DFT results

SrGa2Te4 (I422), element: Sr by r2SCAN, harmonic => E_ZPE (r2SCAN) 21.0 meV per atom, r2SCAN vibrational entropy at 298 K 311.5 J/(mol K), harmonic heat capacity CV at 298 K (r2SCAN) 169.4 J/(mol K), average vibrational frequency of Sr (r2SCAN) 80 cm^-1
tetragonal BaPa₂O₆ (P4/mmm, no. 123) by r2SCAN, harmonic => E_ZPE (r2SCAN) 48.0 meV per atom, r2SCAN vibrational entropy at 298 K 241.2 J/(mol K), harmonic heat capacity CV at 298 K (r2SCAN) 192.6 J/(mol K)